Computed values

| crystal | space group | theory | remark | formation energy [eV/atom] |
|---|---|---|---|---|
| Bi3O4F | P2/c, #13 | r²SCAN | - | -1.52 |
| potassium copper palladium fluoride K2CuPd3F12 | C2/m, #12 | r2SCAN+U | - | -1.90 |
| SrSc2Zn9 intermetallic | R-3m, #166 | r²SCAN | - | -0.31 |
| TiTaSTe3 | P3m1, #156 | PET-OMAD-S (machine-learned potential) | doubtful: it includes the strain energy of another functional's geometry | -0.68 |
| C10H14N2O2S | P-1, #2 | r2SCAN+rVV10 | - | -0.16 |
| rhodium selenide Rh2Se3 | Pbcn, #60 | r²SCAN | - | -0.51 |
| yttrium manganese iridium silicide Y2MnIr3Si4 | P-4m2, #115 | r²SCAN | - | -1.01 |
| Sn4SeSTe2 | Pm, #6 | PBEsol | - | -0.33 |
| yttrium pyrogermanate | C2/m, #12 | r2SCAN+D3(BJ) | - | -2.87 |
| scandium titanium aluminum nitride ScTi2AlN | P4/mmm, #123 | r²SCAN | - | -1.05 |
| LaHBr2 | P63/mmc | r2SCAN+rVV10 | - | -1.83 |
| Cu2Al2Se3Te | C2, #5 | OFR2 | - | -0.58 |
| Mg5ZnS4Te2 | P3m1, #156 | WC | - | -1.07 |
| infinite-layer SrCuO2 | P4/mmm, #123 | r2SCAN+U | - | -1.98 |
| La2CuBi4 intermetallic | P-4m2, #115 | r2SCAN+rVV10 | - | -0.75 |
| TbSn3Bi5 intermetallic | P3m1, #156 | r2SCAN+rVV10 | - | -0.23 |